Simulation summary

| compound | symmetry | method | result |
|---|---|---|---|
| tetragonal Sr₆Cu₂O₉ (strontium copper oxide) | P4/mnc | r²SCAN+U | unit cell volume (34 atoms) 510.0 Å³ |
| cubic CsKNaAlH₆ | F4̄3m | PBEsol | unit cell volume 565.7 Å³; number of formula units Z 4 |
| orthorhombic intermetallic ScNiGa₂ | Cmcm | r²SCAN | volume of the conventional unit cell (16 atoms) 244.6 Å³ |
| monoclinic Tl₂HgI₄ (thallium mercury iodide) | P2₁/c | r²SCAN+rVV10 | cell volume (28 atoms) 1157 Å³; volume per atom 41.31 Å³ |